Calculated properties

According to DFT (r2SCAN), Pd$_{5}$Si$_{2}$Y$_{2}$ (space group P4/mmm, tetragonal) has an elastic constant (C11) of 190 GPa, an elastic constant (C12) of 109 GPa, an elastic constant (C13) of 114 GPa, an elastic constant (C33) of 210 GPa, an elastic constant (C44) of 75.7 GPa and an elastic constant (C66) of 63.7 GPa.